{"compound": "titanium chromium carbide TiCrC2", "space_group": "R3m", "method": "r2SCAN meta-GGA", "lowest optical phonon at the zone centre (negative if imaginary) [cm⁻¹]": 263.0}